First-principles data

Ni4GeS8 in F-43m was studied in DFT-PBE, where its unit-cell volume (Z = 4) equals 916.9 Å³. Within DFT-PBEsol, hexagonal TaIn2 in #180 is found to have a unit-cell volume (9 atoms) of 183.2 Å³. Within DFT (LDA), half-Heusler LiCdAs is found to have a unit-cell volume (12 atoms) of 232.7 Å³. Within DFT-PBEsol, trigonal BaGa2H in #156 is found to have a unit-cell volume of 81.76 Å³ and a number of formula units Z of 1. NbPdGe in P-6m2 was studied in PET-OMat-S (machine-learned potential), where its unit-cell volume equals 48.65 Å³ and its number of formula units Z equals 1. tetragonal FeRh4Ge3 in #123 was studied in HSEsol, where its unit-cell volume equals 107.7 Å³ and its number of atoms in the cell equals 8. orthorhombic Hg4S3Te in #38 was studied in Stillinger-Weber (force field), where its unit-cell volume equals 431.9 Å³ and its number of atoms in the cell equals 16. TaCr2Co5 in Cmmm was studied in SevenNet-0 (machine-learned potential), where its unit-cell volume equals 187.1 Å³, its number of atoms in the cell equals 16 and its volume per atom equals 11.69 Å³.